IrPdGeSi in Pmn2_1 by PBE => volume of the conventional unit cell (Z = 2) 124.1 Å³, volume per atom 15.51 Å³
V2AlO4 in Imma by r2SCAN => volume of the conventional unit cell (Z = 4) 287.7 Å³
TaTi2O6 in P312 by r2SCAN => volume of the conventional unit cell 97.29 Å³, number of atoms in the cell 9
MgHg3Se2Te2 in Cmmm by MACE-MPA-0 (machine-learned potential) => volume of the conventional unit cell 432.1 Å³, number of atoms in the cell 16
akimotoite (magnesium metasilicate) in R-3 by LDA => volume of the conventional unit cell (hexagonal axes, Z = 6) 256.0 Å³
cubic strontium ferrate(IV) by MS-PBEl => volume of the conventional unit cell 57.36 Å³, number of atoms in the cell 5
NiCu5 in C2/m by PBEsol => volume of the conventional unit cell (12 atoms) 133.7 Å³
ReOs3 in P63/mmc by r2SCAN => volume of the conventional unit cell (8 atoms) 113.2 Å³, volume per atom 14.15 Å³
In2Sb2Se3Te3 in Imm2 by PBEsol => volume of the conventional unit cell (20 atoms) 548.3 Å³
rubidium chloride (RbCl) in P6_3/mmc by WC => volume of the conventional unit cell (4 atoms) 174.4 Å³
PbGe in F-43m by r2SCAN => volume of the conventional unit cell (Z = 4) 255.9 Å³, volume per atom 31.98 Å³
SrAs2Se3S in P1 by MS-PBEl => volume of the conventional unit cell 215.1 Å³, number of formula units Z 1
FeSi-type AuBe by PBEsol => volume of the conventional unit cell (8 atoms) 102.4 Å³
C4H5N3S in P-1 by r2SCAN+D3(BJ) => volume of the conventional unit cell 271.7 Å³, number of formula units Z 2
Sn3S2Se4 in R3 by r2SCAN+D3(BJ) => volume of the conventional unit cell (hexagonal axes, Z = 3) 680.5 Å³
CuInSn in P3m1 by PBE => volume of the conventional unit cell (Z = 1) 66.20 Å³, volume per atom 22.07 Å³
Cd6SSeTe4 in P3m1 by Stillinger-Weber (force field) => volume of the conventional unit cell (12 atoms) 375.0 Å³, volume per atom 31.25 Å³
DyFe4Al8 in I4/mmm by PBE => volume of the conventional unit cell 379.6 Å³, number of formula units Z 2
AlB2-type YB2 in P6/mmm by PET-OMat-S (machine-learned potential) => volume of the conventional unit cell 36.27 Å³, number of formula units Z 1
SrPdAg4 in P-6m2 by HSE06 => volume of the conventional unit cell 128.2 Å³, number of atoms in the cell 6
O3-NaScO2 in R-3m by PET-OMat-S (machine-learned potential) => volume of the conventional unit cell (hexagonal axes) 144.3 Å³, number of atoms in the cell 12, volume per atom 12.02 Å³
GaAl2AsSb2 in P3m1 by PET-OMat-S (machine-learned potential) => volume of the conventional unit cell 167.0 Å³, number of atoms in the cell 6
CoPtNi2Si4 in Pm by SevenNet-0 (machine-learned potential) => volume of the conventional unit cell 102.7 Å³, number of formula units Z 1
cubic PbHfO3 in Pm-3m by revTPSS => volume of the conventional unit cell 70.28 Å³, number of atoms in the cell 5, volume per atom 14.06 Å³